DFT results

manganese iron gallium nitride Mn2FeGaN (space group C2/m) by r²SCAN => bulk modulus 128 GPa
C15 CeNi2 by r²SCAN => bulk modulus 134 GPa
Sr4BiNTe (space group I4mm) by r2SCAN+rVV10 => bulk modulus 42 GPa
Co7Ni2 intermetallic (space group P-31m) by r²SCAN => bulk modulus 218 GPa
Ba6RhAu intermetallic (space group C2/m) by r2SCAN+rVV10 => bulk modulus 12 GPa
Ta2Co2Pd intermetallic (space group P4/mbm) by r²SCAN => bulk modulus 223 GPa
Ru-1212 (Ru-1212) (space group P4/mbm) by r²SCAN => bulk modulus 149 GPa [measured: Sr2GdCu2RuO8 (tetragonal Gd-1212, P4/mmm): bulk modulus 147 GPa (powder, 298 K, Birch-Murnaghan fit to 32 GPa, B0' = 8.5, synchrotron XRD)]
strontium nickel arsenide Sr3Ni4As4 (space group Immm) by r²SCAN => bulk modulus 80 GPa
PdAuBi6 intermetallic (space group R-3) by PET-OMAD-S (machine-learned potential) => bulk modulus 60 GPa
Y3Pd4Ga2 intermetallic (space group C2/m) by r²SCAN => bulk modulus 99 GPa
Sc2Pd (space group Fd-3m) by r2SCAN+rVV10 => bulk modulus 98 GPa
BiCd2O2(AsO4) (space group Cmc2_1) by r²SCAN => bulk modulus 69 GPa
Al5N2PAs2 (space group R3m) by MACE-MPA-0 (machine-learned potential) => bulk modulus 95 GPa
gold aluminum oxide Au3AlO4 (space group P-1) by r²SCAN => bulk modulus 142 GPa
Li2Co(CO3)2 (space group Fdd2) by r2SCAN+U => bulk modulus 52 GPa
HfTiZn2 intermetallic (space group P4mm) by PET-MAD-S 1.6 (machine-learned potential) => bulk modulus 95 GPa
cubic cadmium telluride by AFQMC => bulk modulus 47 GPa [measured: bulk modulus 42.1 GPa]
Zr3C2O (space group C2/m) by r²SCAN => bulk modulus 220 GPa
sodium trivanadate (space group P2_1/m) by r²SCAN => bulk modulus 55 GPa
BaVOF4 (space group Pca21) by r2SCAN+U => bulk modulus 59 GPa
W3Mo2N5 (space group Cm) by PET-OMat-S (machine-learned potential) => bulk modulus 357 GPa
NaMgScWO6 (space group R3) by r²SCAN => bulk modulus 134 GPa
Zr3GeO8 (space group P-43m) by HSE => bulk modulus 241 GPa
magnesium niobium sulfide MgNb2S6 (space group C2/m) by r²SCAN => bulk modulus 27 GPa